First-principles data

PBEsol+DMFT gives tetragonal Zn4Ag3Co(110) [P4/mmm, No. 123] (4.0 Å film) an electronic specific heat coefficient of 40.784 mJ/(mol K²).
PBEsol+DMFT predicts that NbAlC [P4/nmm] has an electronic specific heat coefficient of 3.279 mJ/(mol K²).
PBEsol+DMFT predicts that rhombohedral Al4Ni [R-3m, No. 166] has an electronic specific heat coefficient of 5.630 mJ/(mol K²).
PBEsol+DMFT gives hexagonal VMoTe4 [P-6m2, No. 187] (-4.5% uniaxial strain along [1-100]) an electronic specific heat coefficient of 19.242 mJ/(mol K²).